First-principles data

orthorhombic AlZn$_{3}$Zr$_{2}$ (space group Pmm2) by r2SCAN+rVV10 → compression modulus 119 GPa
Ti4WC4N (space group R-3m) by DFT-r2SCAN → average atomic basin volume of titanium from Bader analysis 7.7 Å³, average atomic basin volume of tungsten from Bader analysis 10.9 Å³, average atomic basin volume of carbon from Bader analysis 11.7 Å³, average atomic basin volume of nitrogen from Bader analysis 11.7 Å³
Cu2SiSeTe2 (space group Cmc21) by HISS → calculated VBM–CBM gap 1.28 eV
trigonal PdMn$_{5}$ (space group P$\bar{3}$m1) by N12 (remark: doubtful) → DOS near E$_{F}$ (about ±0.2 eV) 1.473 states/eV per atom
monoclinic Cu$_{2}$La$_{4}$N (space group C2/m) by DFT-r2SCAN → N 2p electron count per atom (filled states) 3.9, occupied N 2p band center relative to the Fermi level -3.01 eV
orthorhombic VAg$_{2}$BaS$_{4}$ (space group I222) by DFT-r2SCAN → elastic stiffness constant C$_{11}$ 82.3 GPa, elastic stiffness constant C$_{12}$ 38.0 GPa, elastic stiffness constant C$_{13}$ 29.4 GPa, elastic stiffness constant C$_{22}$ 52.6 GPa, elastic stiffness constant C$_{23}$ 23.8 GPa, elastic stiffness constant C$_{33}$ 58.5 GPa
monoclinic TaGaO$_{4}$ (space group C2/m), at 300 K by DFT-r2SCAN → a-axis κ$_{ph}$ within one 100 nm crystallite 3.4 W m⁻¹ K⁻¹, phonon thermal conductivity in the b direction inside one 100 nm grain 5.8 W m⁻¹ K⁻¹, grain-interior phonon thermal conductivity parallel to c at 100 nm grain size 4.3 W m⁻¹ K⁻¹
tetragonal In$_{2}$ZnIrBa (space group P4/mmm), Mössbauer hyperfine parameters of 193Ir by DFT-r2SCAN → Ir isomer shift relative to Ir metal -0.16 mm/s